DFT (r2SCAN) run on La₃Au₈Al₃ in C2/m, monoclinic finished: average atomic basin volume of lanthanum from Bader analysis = 21.1 Å³, average atomic basin volume of gold from Bader analysis = 26.2 Å³, average atomic basin volume of aluminum from Bader analysis = 8.1 Å³
DFT (PBEsol) run on Y7RuI12 in R-3, Br substituting for I (site 1 of 2), 1 in 24 finished: substitution energy E_sub = -0.48 eV
DFT (r2SCAN) run on YbCu₄Al₈ in I4/mmm, tetragonal finished: DOS(EF) = 0.24 per eV per atom
DFT (r2SCAN) run on RbBa2IrO4 in I4/mmm finished: energy above the ground-state hull = 44 meV atom⁻¹, cohesive energy Ec = 4.89 eV per atom, density = 6.92 g/cm3, E_form (SOC) = -1.978 eV per atom
DFT (r2SCAN) run on Sr2Am(PO4)2 in R-3m finished: Am magnetic moment = 6.42 Bohr magnetons
HSE06+SOC run on CaAg₂SiTe₄ in I-42m, tetragonal finished: intrinsic σ/τ at 900 K = 4.8e-05 ×10¹⁸ per Ω m s
DFT (r2SCAN) run on Y₃ZrIr₈ in R3m, rhombohedral finished: plasma frequency = 3.01 eV, root-mean-square Fermi velocity = 3.69 ×10⁵ m/s, ρ0 × λ = 20.7 ×10⁻¹⁶ Ω m², lowest plasma frequency ωp = 2.95 eV, maximum plasma frequency = 3.04 eV, ρλ product along the best axis = 20.3 ×10⁻¹⁶ Ω m²
r2SCAN+rVV10 run on La₄PtBr₅ in P-1, triclinic finished: valence-band hole effective mass at an angle of 7° to a = 0.22 m0, mh* (9° from b) = 3.5 m0, hole mass 2° off the ab-plane normal = 4.3 m0
DFT (r2SCAN) run on Ca₃Ga₁₁ in Immm, orthorhombic finished: orbital-resolved DOS at EF for Ca 3d (eV⁻¹ per Ca atom) = 0.30, orbital-resolved DOS at EF for Ga 4s (eV⁻¹ per Ga atom) = 0.082, orbital-resolved DOS at EF for Ga 4p (eV⁻¹ per Ga atom) = 0.25
r2SCAN+SOC run on Fr₂RbGdF₆ in Fm-3m, cubic finished: orbital moment of Gd for a-axis magnetisation = 0.012 Bohr magnetons
hybrid DFT (HSE06) run on P-4m2 AlInP2(100) [zincblende (110)] on I-42d ZnGeAs2(110) (remark: not checked against measurements) finished: VBO (AlInP₂ − ZnGeAs₂) = -0.71 eV, CBO (AlInP₂ − ZnGeAs₂) = 0.43 eV
r2SCAN+rVV10 run on Si₀.₂₁Te₀.₇₉ glass (remark: a learned potential made the glass; this method failed its lab check; its conductivities tend to be low) finished: AF thermal conductivity at 600 K = 0.116 W/m·K
r2SCAN+SOC run on (NH4)2NaInF6 in Fm-3m, holes (remark: The holes are so heavy that they may hop rather than move in bands, which the calculation assumes) finished: Seebeck coefficient α for a doping density of 1e+18/cm³ at 900 K = 957 μV K⁻¹, Seebeck coefficient α for a doping density of 1e+19/cm³ at 900 K = 759 μV K⁻¹, Seebeck coefficient α for a doping density of 1e+20/cm³ at 900 K = 560 μV K⁻¹, Seebeck coefficient α for a doping density of 1e+21/cm³ at 900 K = 362 μV K⁻¹
DFT (r2SCAN) run on MgZr₂In in P4/mmm, tetragonal finished: density of electronic states g(E) within roughly 0.4 eV on either side of the Fermi level = 0.785 states/eV per atom
r2SCAN+rVV10 run on Ge₂SiAs₃ in C2/m, monoclinic finished: electron effective mass at 11° from c* = 0.27 m0, me* along b = 0.41 m0, me* (11° from [100]) = 1.6 m0
DFT (r2SCAN) run on La₄Ni₃Ga in Pmm2, orthorhombic finished: mean Bader effective charge QB of La = 1.14 e, mean Bader effective charge QB of Ni = -1.17 e, mean Bader effective charge QB of Ga = -1.06 e